According to r²SCAN with HSE06 band edges, F_O in Al4GeO8 [C2/m] (site 4i at 0.17 0 0.22) has a 0–0 transition energy for hole capture starting from charge state -1 of 4.85 eV, a structural relaxation energy after a defect of charge -1 captures a hole of 1.76 eV, a mean phonon energy Eph for capture of a hole by the -1 charge state of 61 meV, a lower-bound estimate of the Huang–Rhys parameter S for hole trapping in charge state -1 of 29.1, a classical activation barrier to radiationless hole capture at a centre of charge -1 of 1.35 eV and a luminescence band maximum for radiative capture of a hole by the defect with charge -1 of 3.09 eV.
At the DFT (PBEsol) level, AgSn2 [Fm-3m] (-0.8% biaxial strain in the (111) plane) shows an atomic volume of 24.8 Å³ per atom.
At the r2SCAN meta-GGA level, YMnSi [P4/nmm] shows an elastic stiffness constant C11 of 165 GPa, an elastic stiffness constant C12 of 38.8 GPa, an elastic stiffness constant C13 of 51.7 GPa, an elastic stiffness constant C33 of 160 GPa and an elastic stiffness constant C44 of 68.4 GPa.
At the PBEsol+DMFT level, Co3PdNi2 [Amm2] shows a largest persistent d-electron local moment in the paramagnet of 1.283 μ_B, a max. d-shell μ_inst of 1.766 μ_B and a mass enhancement m*/m of 2.804.